According to r2SCAN+U, RaFeO3 in R-3m, No. 166 has a mass density of 7.98 g/cm3, an E_compound − E_competing phases of 13 meV per atom and a Fermi-level density of states of 0.15 per eV per atom. According to PBE, the neutral gallium self-interstitial in In2GaAlO6 in P-6m2, No. 187 (30-atom cell) has a largest displacement of a host atom of 1.078 Å. According to PBE, Co3FeO6 in R3 has a mean atomic volume of 8.7 Å^3/atom. At the PBE level, ScAlN2 in P-4m2, No. 115 shows a hole effective mass mh* harmonically averaged over directions of 1.959 mₑ. According to r2SCAN+rVV10, the (10-12) facet of CaCuP in P6_3/mmc, No. 194 has a work function of 3.23 eV. According to a learned potential, harmonic, on a structure that the potential relaxed and DFT didn't, Cs2LiTlF6 in Fm-3m, No. 225 (element: Li) has a MLIP-predicted lowest ω_opt(Γ) (< 0 if imaginary) of 85 cm⁻¹, an ω_max(Γ) (MLIP, no LO-TO splitting) of 469 cm⁻¹, a minimum phonon frequency over cell-doubling q-points with a machine-learned interatomic potential (negative values denote imaginary frequencies) of 28 cm⁻¹, a largest imaginary phonon frequency from a machine-learning potential (given as negative, 0 if none) of -19 cm⁻¹ and an upper limit of the phonon spectrum predicted by an ML potential of 469 cm⁻¹. According to PBEsol+SOC, Ca3GeN in Pm-3m has an electronic DOS in a window of about ±0.2 eV centered on the Fermi energy of 0.742 states/eV per atom. According to WC, NaN3 in R-3m, No. 166 has a mean atomic volume of 14.9 Å^3/atom. At the r2SCAN level, BaZnIn3 in I4mm, No. 107 shows a mass density of 6.63 g/cm3, an E_compound − E_competing phases of -3 meV per atom, an E_coh per atom of 2.62 eV/atom and a Fermi-level density of states of 0.37 per eV per atom. According to r2SCAN, Li5Sn in P6/mmm has a bandwidth of hyperbolic dispersion of 0.00 eV, a CIELAB chroma of 23, a color coordinate L* of 62, a redness (a*) of 14, a b* (yellowness/blueness) of -17 and a minimum ħω_p over polarizations of 4.47 eV. At the r2SCAN level, KIr2BeB in I4mm, No. 107 shows a ΔHf of -0.27 eV/atom. At the a calculation of effective masses (r2SCAN on HSE06's structure, without spin-orbit coupling) level, CuGe2P3 in Cc, No. 9 shows an effective hole mass mh* along the direction of smallest mass of 0.10 mₑ, an effective hole mass mh* along the direction of largest mass of 1.21 mₑ, a splitting between the top two valence bands at the VBM of 0.26 eV, a closest approach in energy of the next band to the lowest conduction band in the vicinity of the CBM of 0.50 eV, a smallest energy separation to the next band among states near the valence band maximum of 0.17 eV and an absolute CBM offset between spin channels of 0.00 eV. In experiments on CuGe2P3 (F-43m), the hole mass is 0.56 m_e (optical effective mass, p-type, Hall and infrared reflectivity). At the r2SCAN+U level, CrP2O6 in C2, No. 5 (remark: the magnetic order is undecided) shows a largest atom-resolved magnetic moment of 3.05 μ_B, a magnetic polarization J of 0.31 T and an energy gain of the FM state over the most stable alternative spin configuration of 0.0 meV per magnetic atom. According to r2SCAN, Ba2CoWO6 in Fm-3m has a mass density of 7.66 g/cm3. At the r2SCAN+rVV10 level, CuBS2 in I-42d shows an effective hole mass mh* along the direction of largest mass of 0.98 mₑ, a splitting between the top two valence bands at the VBM of 0.27 eV, a closest approach in energy of the next band to the lowest conduction band in the vicinity of the CBM of 1.15 eV and a smallest energy separation to the next band among states near the valence band maximum of 0.23 eV. At the RPBE level, Li2Pd2Sn in R3m (compare: mixture) shows a RPBE equilibrium volume of 16.33 Å^3/atom and a ΔEf (RPBE) of -0.551 eV/atom.